Calculated properties

PET-MAD-S 1.6 (machine-learned potential) gives rhombohedral BeCd4S2Te3 [R3m, no. 160] a lowest optical phonon frequency at Γ (imaginary shown as negative) of 22.52 1/cm, a direction-averaged lattice contribution to the thermal conductivity at room temperature of 2.604 W/m-K, a lattice thermal conductivity perpendicular to the c axis at room temperature of 3.076 W/m-K and an isotropic average of the lattice thermal conductivity tensor at room temperature in the absence of isotopic disorder of 2.644 W/m-K.
SevenNet-l3i5 (machine-learned potential) gives cubic InMnAu2 [Fm-3m, no. 225] an elastic tensor component C11 of 95.47 GPa, an elastic tensor component C12 of 99.25 GPa and an elastic tensor component C44 of 11.03 GPa.
r2SCAN predicts that wurtz-kesterite Cu2ZnSiS4 has a square root of the 1D mean-square displacement of Si at 0 K of 4.7 pm, a square root of the 1D mean-square displacement of Si at room temperature of 7.9 pm, a square root of the 1D mean-square displacement of S at 0 K of 4.9 pm, a square root of the 1D mean-square displacement of S at room temperature of 8.6 pm, a square root of the 1D mean-square displacement of Cu at 0 K of 5.2 pm and a square root of the 1D mean-square displacement of Cu at room temperature of 11.7 pm.
PBEsol gives orthorhombic AlNb2C2 [Immm, no. 71] a density of electronic states g(E) within roughly 0.2 eV on either side of the Fermi level of 0.428 states/eV per atom.
r²SCAN+rVV10 predicts that CsGaSO3Cl3F [P1] has a magnetic moment per atom of 0.00 Bohr magnetons per atom.
r²SCAN+U+rVV10 predicts that triclinic CsCd2VCl8 [P-1, no. 2] has a distance to the convex hull of 73 meV/atom and a ρ of 3.52 g/cm3.
HSE06 with spin-orbit coupling gives pyroxene-type BiGaO3 a m*_DOS,e (n side) of 0.40 mₑ and a calculated difference between the lowest direct and fundamental band gaps (E_dir − Eg) of 0.07 eV.
r²SCAN with HSE06 band edges gives C substituting for N in baddeleyite-type NbON [P21/c, no. 14] (remark: further charges may be stable) an ε(−/3+) − Ev of 1.35 eV and an Ec − ε(−/3+) of 1.41 eV.
r²SCAN+rVV10 gives Cs3Y2ThS6 [C2/m] a calculated bandgap of 0.00 eV.
r²SCAN+rVV10 with HSE06 band edges gives a Te vacancy in monoclinic Cu2MgSiTe3S [Cm, no. 8] (site 2a at 0.63 0 0.2) (remark: further charges may be stable) a FWHM at room temperature of the luminescence from electron capture by a centre of charge +2 of 0.40 eV.
r²SCAN+D3(BJ)+SOC predicts that hexagonal Nb4InB2P [P-6m2, no. 187] has a V/N of 15.2 Å³ per atom.
r2SCAN predicts that CaBi2IrO8 [Cmmm] has a ρλ along the worst axis of 189 ×10⁻¹⁶ Ω m².
r2SCAN predicts that tetragonal TmCr4Al8 [I4/mmm, no. 139] has a formation energy of -0.30 eV/atom.
HSE06 gives cubic Cs2NpBr6 [Fm-3m, no. 225] a calculated bandgap of 3.24 eV.
r2SCAN gives orthorhombic Hf2Zn3Ga [Fmmm, no. 69] an elastic constant C44 of 90.5 GPa, an elastic constant C55 of 98.9 GPa and an elastic constant C66 of 96.7 GPa.
r2SCAN gives tetragonal GdMn4Al8(110) [I4/mmm, no. 139] (top layer a half layer of Mn, then 2 Al) a perpendicular relaxation of the outermost manganese atoms away from the slab's central plane of -0.04 Å.
r2SCAN gives tetragonal NaLiCdSnTe4 [I-4, no. 82] a hole effective mass mh* harmonically averaged over directions of 0.447 mₑ and a highest zone-center phonon frequency of the computed cell of 291.5 1/cm.
r²SCAN+rVV10 gives monoclinic GaSb15Br48(20-1) [Cm, no. 8] an E_surf of 0.14 J m⁻².
r²SCAN+rVV10 predicts that a vertical Mo0.75W0.25S2/PtSeS heterostructure of monolayers has a binding energy per unit area of 16.0 meV Å⁻², a separation between the two sheets of 3.36 Å and an interface dipole Δ of -0.0263 eV.
r²SCAN+SOC gives conduction-band electrons in monoclinic K3Sb2(NO3)2F7 [C2/m, no. 12] a maximum power factor divided by relaxation time at room temperature of 11 ×10¹⁰ W/(m K² s), a maximum power factor divided by relaxation time at 600 K of 12 ×10¹⁰ W/(m K² s) and a maximum power factor divided by relaxation time at 900 K of 12 ×10¹⁰ W/(m K² s).
r2SCAN gives monoclinic Zr6CP2 [C2/m, no. 12] a first-neighbor distance r(Zr–C) of 2.25 Å and a first-neighbor distance r(Zr–P) of 2.70 Å.
r2SCAN gives monoclinic K3NbO3S [P21/m, no. 11] a distance to the convex hull of 20 meV/atom, a cohesive energy of the solid of 4.75 eV/atom and a ρ of 2.68 g/cm3.
r²SCAN with HSE06 band edges gives Mg substituting for Na in tetragonal NaPrO2 [I41/amd, no. 141] (in the growth that favours it most) (remark: further charges may be stable) a formation energy (EF = Eg/2) of -0.03 eV.
r2SCAN gives YAuIn3 [I4mm] a plasma energy of 4.00 eV, a vF,rms of 8.10 ×10⁵ m/s, an electrical resistivity times electron MFP of 27.1 ×10⁻¹⁶ Ω m², an ωp,min of 2.46 eV, a highest plasma frequency ωp in any direction of 4.58 eV and an electrical resistivity times electron mean free path (ρ·λ) for transport along the best axis of 20.9 ×10⁻¹⁶ Ω m².
r²SCAN+rVV10 with HSE06 band edges predicts that HfNI on ZrNBr has a conduction-band offset (HfNI minus ZrNBr) of 0.588 eV.
r²SCAN+rVV10 gives GaSiAsS [P3m1] an average volume of gallium atoms by Bader partitioning of 15.0 Å3, an average volume of silicon atoms by Bader partitioning of 15.9 Å3, an average volume of arsenic atoms by Bader partitioning of 30.4 Å3 and an average volume of sulfur atoms by Bader partitioning of 28.4 Å3.
HSE06 gives cubic Mg6ZrS8 [Fm-3m, no. 225] a calculated smallest valence-to-conduction band separation at the same k-point of 3.04 eV and a calculated energy gap including spin-orbit interaction of 2.96 eV.
PBEsol predicts that trigonal Ti3VC2Si2 [P3m1, no. 156] (on the lattice of Ti3VC2Ge2) (remark: doubtful) has an electron-phonon coupling strength λ of 0.611.
PET-OMAD-S (machine-learned potential) predicts that tetragonal YScIn2N4 [P4/mmm, no. 123] (+2.4% biaxial strain in the (001) plane) has a lowest optical phonon frequency at Γ (imaginary shown as negative) of -159.8 1/cm.
r2SCAN gives orthorhombic Au3InSn [Pmmn, no. 59] a color coordinate L* of 89, an a* (CIELAB colour) of 0.00, a b* of 5 and a C* value in CIELAB color space of 5.
vdW-DF3-opt1 gives RuZn2 [P4/mmm] (remark: without LO-TO splitting) an ω_max(Γ) of 284 1/cm.
r2SCAN gives trigonal LaCaCu2Ga2 [P-3m1, no. 164] (on the lattice of SrCaCu2Ga2) a density of electronic states g(E) within roughly 0.2 eV on either side of the Fermi level of 0.779 states/eV per atom, a direction-averaged Drude plasma frequency of 4.715 eV, a bare in-plane plasma frequency ωp,ab of 5.152 eV, a c-axis Drude plasma frequency of 3.689 eV, a ρ × λ (directional average) of 11.88 10⁻¹⁶ Ω m² and a (ρλ)_ab of 10.41 10⁻¹⁶ Ω m².